rev-vdW-DF2 predicts that beta-As2Te3 [R-3m] has a unit-cell volume (hexagonal axes) of 423.8 Å³, a number of atoms in the cell of 15 and a volume per atom of 28.25 Å³.
DFT-PBEsol gives monoclinic ordered Cd0.25Mg0.75F2 [C2/m] a unit cell volume of 286.2 Å³ and a number of atoms in the cell of 24.
DFT-r2SCAN predicts that perovskite RuCaO3 has a volume of the unit cell of 226.6 Å³, a number of formula units Z of 4 and a volume per atom of 11.33 Å³.
PET-OMat-S (machine-learned potential) gives tetragonal AlMo4Ti5 [P4/mmm] a conventional cell volume (10 atoms) of 159.8 Å³.
PET-MAD-S 1.6 (machine-learned potential) gives tetragonal Zn2SeO [P-4m2] a unit cell volume (4 atoms) of 66.10 Å³.
DFT-PBEsol predicts that La2AlCd [Cmmm] has a volume of the conventional unit cell of 220.0 Å³ and a number of formula units Z of 2.
revTPSS predicts that diopside (MgCaSi2O6) has a unit cell volume of 443.6 Å³ and a number of atoms in the cell of 40.
DFT-PBEsol gives trigonal CdZnAg2La2 [P-3m1] a unit cell volume of 279.2 Å³ and a number of formula units Z of 2.
DFT-r2SCAN gives hexagonal NiTiSi [P63mc] a unit-cell volume of 166.2 Å³, a number of formula units Z of 4 and a volume per atom of 13.85 Å³.
HSE06+D3 predicts that rhombohedral S [R-3] has a unit cell volume (hexagonal axes) of 402.8 Å³ and a number of atoms in the cell of 18.
DFT-PBEsol gives tetragonal AlCuTeS [P-4] a unit-cell volume (16 atoms) of 355.1 Å³.
r²SCAN+rVV10 gives orthorhombic ordered SrI0.5Cl1.5 [Amm2] a unit-cell volume (12 atoms) of 433.3 Å³.
DFT-r2SCAN predicts that monoclinic Y2Ba2Si2O9 [P21/c] has a unit-cell volume of 922.8 Å³ and a number of formula units Z of 4.
DFT-PBEsol predicts that hexagonal PdSrTe [P-6m2] has a unit cell volume (9 atoms) of 230.9 Å³ and a volume per atom of 25.66 Å³.
PET-OMat-S (machine-learned potential) predicts that CsCl-type CaHg [Pm-3m] has a conventional cell volume (Z = 1) of 54.94 Å³.
DFT (LDA) predicts that ZnGeN2 [R3m] has a unit-cell volume (hexagonal axes, Z = 3) of 134.4 Å³ and a volume per atom of 11.20 Å³.